Zr3Ge2 (space group P4/mbm) by r²SCAN => volume of the unit cell (Z = 2) 195.0 Å³
RbScF4 (space group Cmcm) by r²SCAN => volume of the unit cell 848.2 Å³, number of formula units Z 8
MnAlSi (space group Fdd2) by r²SCAN+rVV10 => volume of the unit cell 294.5 Å³, number of atoms in the cell 24
Cs4OCl2 (space group I4/mmm) by DFT-LDA => volume of the unit cell 501.4 Å³, number of atoms in the cell 14
Zr3Pd2Pt2As4 (space group Fmm2) by PET-MAD-S 1.6 (machine-learned potential) => volume of the unit cell (Z = 4) 885.9 Å³
K3NaSn2O6 (space group C2/m) by r²SCANh => volume of the unit cell 336.2 Å³, number of formula units Z 2
Bi2GeO5 (space group Cmc21) by MACE-MPA-0 (machine-learned potential) => volume of the unit cell (Z = 4) 487.6 Å³
MgY2Cu (space group P4/mmm) by HSE => volume of the unit cell 99.14 Å³, number of atoms in the cell 4
CsLaCdTe3 (space group Cmcm) by PET-OMat-S (machine-learned potential) => volume of the unit cell 1007 Å³, number of atoms in the cell 24
caesium aluminate (space group Fd-3m) by GGA-PBEsol => volume of the unit cell (Z = 8) 534.4 Å³
SrMg6In2 (space group P4/mmm) by r²SCAN => volume of the unit cell 232.2 Å³, number of atoms in the cell 9
NaHgBi (space group F-43m) by r²SCAN => volume of the unit cell (Z = 4) 347.0 Å³